the cobalt tantalum sulfide CoTa$_{4}$S$_{8}$ [P6$_{3}$/mmc] was studied in r2SCAN, where its density of states at the Fermi level with spin-orbit coupling equals 0.30 per eV per atom and its binding energy per atom relative to free atoms (SOC included) equals 5.64 eV atom⁻¹.